DFT results

crystal  symmetry  theory  remark  photon energy at which the direct absorption coefficient reaches 1 μm⁻¹ [eV]  computed absorption threshold measured from the band-gap energy [eV]  photon energy at which the direct absorption coefficient reaches 10 μm⁻¹ [eV]  linear absorption coefficient (direct transitions, 589 nm) [per μm]  η_max of an ideal 0.5 μm thick solar cell (direct transitions only) [%]
monoclinic MgFeVMo₃O₁₄  P2₁  r2SCAN+U shifted to the HSE06 gap  -  3.87  0.16  4.11  0.00  0.2
hexagonal magnesium sulfide  P6₃/m  r2SCAN+rVV10 shifted to the HSE06 gap  -  4.77  0.10  5.47  0.00  0.0
double perovskite Ca₂FeTaO₆  -  r2SCAN+U shifted to the HSE06 gap  -  3.86  0.17  4.19  0.00  0.2
triclinic MnSb₂F₁₂  P-1  r2SCAN+U+rVV10 shifted to the HSE06 gap  -  5.22  0.58  5.76  0.00  0.0
C8H8DyNO9  P-1  r2SCAN+rVV10 shifted to the HSE06 gap  4f levels left out  3.94  0.10  4.00  0.00  0.1
triclinic US₂O₉  P-1  r2SCAN shifted to the HSE06 gap+SOC  -  4.32  0.09  5.25  0.00  0.0
rhombohedral Cs₄PrAc₃O₈  R-3m  r2SCAN shifted to the HSE06 gap  4f levels left out  4.07  0.38  5.33  0.00  0.1
BaMnBr4  I41/amd  r2SCAN+U+rVV10 shifted to the HSE06 gap  -  5.32  0.03  5.52  0.00  0.0
rhombohedral barium hexafluorotitanate  R-3m  r2SCAN shifted to the HSE06 gap  -  6.92  0.20  7.13  0.00  0.0
orthorhombic barium metaniobate  Pmma  r2SCAN shifted to the HSE06 gap  -  3.91  0.64  4.23  0.00  0.1
Ce(IO3)3  P21/c  r2SCAN shifted to the HSE06 gap  -  3.22  0.07  6.43  0.00  1.9
orthorhombic uranyl hydroxide  Pbca  r2SCAN+rVV10 shifted to the HSE06 gap  -  4.79  0.06  5.32  0.00  0.0
orthorhombic Li₄AsF  Cmc2₁  r2SCAN shifted to the HSE06 gap  -  3.36  0.77  3.63  0.00  2.3
monoclinic magnesium formate dihydrate  P2₁/c  r2SCAN+rVV10 shifted to the HSE06 gap  -  7.13  0.19  7.52  0.00  0.0
Cs2HgSe2  Pbam  r2SCAN+rVV10 shifted to the HSE06 gap  -  3.25  0.40  3.48  0.00  2.6
monoclinic Rb₃HBrCl  P2₁/m  r2SCAN+rVV10 shifted to the HSE06 gap  -  4.82  0.44  4.90  0.00  0.0